| compound | space group | functional | ΔE$_f$ [eV/atom] |
|---|---|---|---|
| CaGa$_2$Se$_4$ | Cccm | DFT-PBEsol | -1.00 |
| Ga7P3As3Sb | R3m | DFT-PBEsol | -0.29 |